At the DFT (PBE) level, HgZn2Se2Te (space group P3m1) shows a C44 of 17.80 GPa, a ν_VRH of 0.314, a longitudinal wave velocity of the polycrystalline aggregate of 3.444 km s⁻¹, a polycrystalline transverse sound velocity of 1.794 km s⁻¹ and a θD^el of 197.4 K.

At the PET-MAD-S 1.6 (machine-learned potential) level, Nb2Si2CN (space group P4mm) shows a C44 of 64.88 GPa, a ν_VRH of 0.312, a longitudinal wave velocity of the polycrystalline aggregate of 7.400 km s⁻¹, a polycrystalline transverse sound velocity of 3.869 km s⁻¹ and a θD^el of 569.4 K.

At the MACE-MPA-0 (machine-learned potential) level, Ru2GeSi (space group P4/mmm) shows a C44 of 74.92 GPa, a ν_VRH of 0.346, a longitudinal wave velocity of the polycrystalline aggregate of 6.611 km s⁻¹, a polycrystalline transverse sound velocity of 3.206 km s⁻¹ and a θD^el of 453.8 K.

According to PET-OMAD-S (machine-learned potential), BaZn (space group R-3m) has a C44 of 14.20 GPa, a frequency of the highest optical mode at Γ in the computed cell of 103.0 cm^-1, a ν_VRH of 0.228, a longitudinal wave velocity of the polycrystalline aggregate of 2.884 km s⁻¹, a polycrystalline transverse sound velocity of 1.711 km s⁻¹ and a θD^el of 177.9 K.

When LaRh2Si2 (I4/mmm) is measured, the Debye temperature is 330 K. According to PET-OMAD-S (machine-learned potential), LaRh2Si2 (space group I4/mmm) has a C44 of 92.77 GPa, a ν_VRH of 0.260, a longitudinal wave velocity of the polycrystalline aggregate of 5.457 km s⁻¹, a polycrystalline transverse sound velocity of 3.108 km s⁻¹ and a θD^el of 399.0 K.

According to PBE+D3(BJ), Al2NP (space group R3m) has a C44 of 51.16 GPa, a ν_VRH of 0.285, an empirical Vickers hardness estimate of 8.711 GPa, a longitudinal wave velocity of the polycrystalline aggregate of 8.338 km s⁻¹, a polycrystalline transverse sound velocity of 4.570 km s⁻¹ and a θD^el of 616.9 K.

According to DFT (PBEsol), CsLaS2 (space group R-3m) has a C44 of 21.29 GPa, a frequency of the highest optical mode at Γ in the computed cell of 240.2 cm^-1, a ν_VRH of 0.271, a longitudinal wave velocity of the polycrystalline aggregate of 3.970 km s⁻¹, a polycrystalline transverse sound velocity of 2.224 km s⁻¹ and a θD^el of 233.3 K.

According to PET-OMAD-S (machine-learned potential), RbAuTe (space group P63/mmc) has a C44 of 10.85 GPa, a ν_VRH of 0.278, a longitudinal wave velocity of the polycrystalline aggregate of 2.740 km s⁻¹, a polycrystalline transverse sound velocity of 1.519 km s⁻¹ and a θD^el of 157.0 K.

Measurements on TaC (Fm-3m) find a C44 of 190 GPa (B1, single crystal, neutron data), a Poisson's ratio of 0.24 (face centered cubic) and a Debye temperature of 573 K (from elastic constants, per gram-atom basis, average or preferred value). At the MS2 level, cubic TaC shows a C44 of 182.7 GPa, a ν_VRH of 0.228, a longitudinal wave velocity of the polycrystalline aggregate of 6.711 km s⁻¹, a polycrystalline transverse sound velocity of 3.982 km s⁻¹ and a θD^el of 590.7 K.

At the DFT (PBEsol) level, O3-NaRhO2 (space group R-3m) shows a C44 of 57.86 GPa, a ν_VRH of 0.271, a longitudinal wave velocity of the polycrystalline aggregate of 6.057 km s⁻¹, a polycrystalline transverse sound velocity of 3.397 km s⁻¹ and a θD^el of 509.8 K.

At the PET-OMAD-S (machine-learned potential) level, InBNP (space group P3m1) shows a C44 of 41.78 GPa, a ν_VRH of 0.287, a longitudinal wave velocity of the polycrystalline aggregate of 6.511 km s⁻¹, a polycrystalline transverse sound velocity of 3.558 km s⁻¹ and a θD^el of 493.1 K.

At the PET-OMAD-S (machine-learned potential) level, Ti2HfCN2 (space group I4/mmm) shows a C44 of 135.3 GPa, a ν_VRH of 0.232, a longitudinal wave velocity of the polycrystalline aggregate of 7.554 km s⁻¹, a polycrystalline transverse sound velocity of 4.463 km s⁻¹ and a θD^el of 675.4 K.